Simulation summary

| crystal | space group | system | functional | remark | result |
|---|---|---|---|---|---|
| GeS3Te3Y8 | R-3m | - | r²SCAN+rVV10 | - | (ρλ)_max (worst transport axis) 76.7 ×10⁻¹⁶ Ω m² |
| GeO8SrV2 | C2/m | - | r2SCAN | - | convex hull distance ΔE_hull 5 meV per atom; E_coh 5.72 eV/atom; crystal density 3.93 g/cm^3 |
| Al2NiSc | - | thin film exposing the (001) face, ~13 Å thick, outermost Al replaced by Ga | HSE06 | - | vacuum work function 4.19 eV |
| Mn2N6Y3 | I4/mmm | - | r2SCAN | - | volume-specific absorption cross-section σ_abs/V of a small sphere in H₂O (400–700 nm) 14 μm²/μm³; volume-specific absorption cross-section σ_abs/V of a small sphere in H₂O (700–1350 nm) 9.7 μm²/μm³ |
| CoRh2 | Pnma | - | r2SCAN | - | ΔEf 0.04 eV/atom |
| Ba4TiNb3O12 | Im-3m | - | r2SCAN | - | shear modulus of elasticity 104 GPa; Young's modulus of elasticity 263 GPa |
| amorphous 24.2In2O3–39.8ZnO–36SnO2 (mol%) | - | - | r²SCAN+rVV10 | a learned potential made the glass; this method failed its lab check; its conductivities tend to be low | Allen–Feldman thermal conductivity κAF at 300 K 0.796 W m⁻¹ K⁻¹; thermal diffusivity coefficient at 300 K 0.313 mm²/s |
| ordered ScHf0.5Zr1.5N3 | C2/m | - | r2SCAN | - | dNN(Hf–N) 2.25 Å; dNN(Sc–N) 2.26 Å; dNN(Zr–N) 2.28 Å |